{"compound": "BaCuPdF₆ (barium copper palladium fluoride)", "space_group": "C2, #5", "method": "r2SCAN", "unit cell volume (Z = 2) [Å³]": 296.1}
{"compound": "h-boron nitride", "method": "r2SCAN+rVV10", "unit cell volume (4 atoms) [Å³]": 35.32}